InMn3Ti3Sb [Amm2] by optB88-vdW (remark: doubtful; another spin order may be lower) → net moment per formula unit 4.15 μB
Sn4Zn2Mn6Mg [Amm2] by DFT (r2SCAN) (remark: the magnetic order is undecided) → net moment per formula unit 0.00 μB
Ga3Hf4 [I-43d] by DFT (r2SCAN) (remark: the magnetic order is undecided) → net moment per formula unit 1.06 μB
cubic tantalum nitride by r2SCAN+rVV10 → net moment per formula unit 0.00 μB
Ba2Cu [R3m] by vdW-DF-cx → net moment per formula unit 0.00 μB
Pt2NiIr2 [R-3m] by r2SCAN+rVV10 (remark: another spin order may be lower) → net moment per formula unit 1.26 μB
TiZrCuS4 [Imma] by DFT-PBEsol → net moment per formula unit 0.00 μB
SbO5As [C2/c] by DFT (r2SCAN) → net moment per formula unit 0.00 μB
VAg3NaTe4 [P-43m] by DFT (r2SCAN) (remark: another spin order may be lower) → net moment per formula unit 1.00 μB
AuMn2Si [P4/mmm] by DFT (r2SCAN) → net moment per formula unit 0.00 μB
MnV3Sr6O14 [Amm2] by DFT (r2SCAN) (remark: another spin order may be lower) → net moment per formula unit 3.98 μB
TaAlLaSrO5N [Imm2] by DFT (r2SCAN) → net moment per formula unit 0.00 μB
MgH2F4 [P21/c] by r2SCAN+rVV10 → net moment per formula unit 0.00 μB
AgTlS [Pnma] by DFT (r2SCAN) → net moment per formula unit 0.00 μB
Mo2NbTiO6 [R3] by hybrid DFT (HSE06) (remark: another spin order may be lower) → net moment per formula unit 3.0 μB
In3CoY4 [P4/mmm] by DFT (r2SCAN) → net moment per formula unit 0.65 μB
Mo2Fe21C6 [Fm-3m] by DFT (r2SCAN) → net moment per formula unit 43.27 μB
Ce15B8N25 [R-3c] by r2SCAN+D4 → net moment per formula unit 9.00 μB
TcRb2Br4Cl2 [I4/mmm] by r2SCAN+rVV10 → net moment per formula unit 0.00 μB
dicobalt phosphide [Pnma] by DFT-PBEsol → net moment per formula unit 0.00 μB
SrPd3B2 [P6/mmm] by DFT-PBEsol → net moment per formula unit 0.00 μB
Be3B14 [R3m] by DFT (r2SCAN) → net moment per formula unit 0.00 μB
orthorhombic lanthanum indate [Pnma] by DFT (r2SCAN) → net moment per formula unit 0.00 μB
Au5Pd2Ba5 [C2/m] by DFT (r2SCAN) → net moment per formula unit 0.00 μB